DFT results

MgFeGe2O6 in C2/c, (110) surface
functional: r2SCAN+U
energy change upon CO adsorption on a metal or metalloid ion: -0.62 eV